First-principles data

According to PBE+U, the barium terbium iron oxide BaTbFe3O7 in Cmm2 has a cell volume V of 735.4 Å³ and a number of atoms in the cell of 48. According to HSE, Nb3Mn5Co3Al intermetallic in P3m1 has a cell volume V of 146.4 Å³ and a number of atoms in the cell of 12. At the HSE level, LiRuC2O6 in R-3 shows a cell volume V (hexagonal axes, Z = 3) of 279.0 Å³ and a volume per atom of 9.301 Å³. At the PET-MAD-S 1.6 (machine-learned potential) level, the gallium aluminum arsenide GaAl3As4 in P2/m shows a cell volume V of 148.5 Å³ and a number of atoms in the cell of 8. At the GFN1-xTB (tight binding) level, the gallium aluminum phosphide Ga3AlP4 in R3m shows a cell volume V (hexagonal axes) of 532.9 Å³, a number of formula units Z of 3 and a volume per atom of 22.20 Å³. According to MACE-MPA-0 (machine-learned potential), the copper platinum cobalt oxide CuPtCo2O4 in P2/c has a cell volume V of 170.1 Å³, a number of formula units Z of 2 and a volume per atom of 10.63 Å³. At the GGA-PBE level, the indium vanadium oxide InVO4 in I-4 shows a cell volume V (12 atoms) of 289.6 Å³. At the HSE level, the niobium molybdenum platinum silicide NbMo2Pt2Si6 in Cm shows a cell volume V of 314.8 Å³ and a number of formula units Z of 2. According to PET-OMAD-S (machine-learned potential), cubic RbMgF3 has a cell volume V of 66.96 Å³, a number of formula units Z of 1 and a volume per atom of 13.39 Å³. According to r²SCAN, IrPtAl2 intermetallic in Cmme has a cell volume V (16 atoms) of 227.7 Å³ and a volume per atom of 14.23 Å³. At the rVV10 level, C4H6N6Se3 in C2/c shows a cell volume V of 949.0 Å³ and a number of formula units Z of 4. At the r²SCAN level, rhombohedral KNbO3 in R3m shows a cell volume V (hexagonal axes, Z = 3) of 195.2 Å³ and a volume per atom of 13.01 Å³. According to r²SCAN, Ta2Co3Al intermetallic in Cmmm has a cell volume V (Z = 2) of 157.2 Å³. At the r2SCANh level, the scandium titanium oxide Sc2Ti2O7 in C2/m shows a cell volume V (22 atoms) of 286.0 Å³ and a volume per atom of 13.00 Å³. According to TM, V2In intermetallic in I4/mmm has a cell volume V of 94.46 Å³, a number of atoms in the cell of 6 and a volume per atom of 15.74 Å³. According to PET-OMat-S (machine-learned potential), AgAuPd2In8 intermetallic in P422 has a cell volume V of 265.4 Å³, a number of atoms in the cell of 12 and a volume per atom of 22.12 Å³.